First-principles data

Task: estimate the mBEEF result for Ta2MoAs6 (space group C222).
Answer: unit cell volume (Z = 2) 295.8 Å³

Task: estimate the DFT (r2SCAN) result for Rb4AcPa3O12 (space group Im-3m).
Answer: unit cell volume 712.4 Å³ and number of atoms in the cell 40

Task: estimate the PET-MAD-S 1.6 (machine-learned potential) result for InGaNAs (space group P3m1).
Answer: unit cell volume (4 atoms) 75.84 Å³ and volume per atom 18.96 Å³

Q: What does DFT-PBEsol give for RuRhCo2Al4 (space group Pmm2)?
A: The unit cell volume (Z = 2) is 196.1 Å³ and the volume per atom is 12.26 Å³.

Q: What does GFN1-xTB (tight binding) give for Ga2Al2PSbAs2 (space group Fmm2)?
A: The unit cell volume (32 atoms) is 750.3 Å³.

Task: estimate the DFT-PBEsol result for Sr2PtH4 (space group I4/mmm).
Answer: unit cell volume (Z = 2) 217.6 Å³

Q: What does OFR2 give for LaMo2Si2C (space group P4/mmm)?
A: The unit cell volume (Z = 1) is 97.12 Å³.

Task: estimate the DFT-PBE result for indium antimonide-I.
Answer: unit cell volume (Z = 4) 295.5 Å³

Q: What does PET-OMAD-S+D3(BJ) (machine-learned potential) give for lutetium oxybromide (space group R-3m)?
A: The unit cell volume (hexagonal axes, 18 atoms) is 334.4 Å³ and the volume per atom is 18.58 Å³.

Q: What does r2SCAN+rVV10 give for Mg2SnSe4 (space group Pnma)?
A: The unit cell volume (Z = 4) is 698.9 Å³ and the volume per atom is 24.96 Å³.

Task: estimate the r2SCANh result for Nd(CN2)F (space group P-6m2).
Answer: unit cell volume 73.25 Å³ and number of atoms in the cell 5

Task: estimate the DFT-PBEsol result for Hf4CN3 (space group C2/m).
Answer: unit cell volume (16 atoms) 184.8 Å³ and volume per atom 11.55 Å³

Task: estimate the DFT (r2SCAN) result for YCu5Sn (space group Pnma).
Answer: unit cell volume 425.3 Å³, number of formula units Z 4 and volume per atom 15.19 Å³

Q: What does DFT (r2SCAN) give for Ca3La3Rh3Pd2Pt (space group C2)?
A: The unit cell volume is 561.0 Å³ and the number of formula units Z is 2.

Task: estimate the GFN1-xTB (tight binding) result for Ga5P2As3 (space group I-4m2).
Answer: unit cell volume (20 atoms) 467.4 Å³

Q: What does DFT-PBEsol give for AgZn2AlSe4 (space group I-42m)?
A: The unit cell volume (16 atoms) is 371.2 Å³.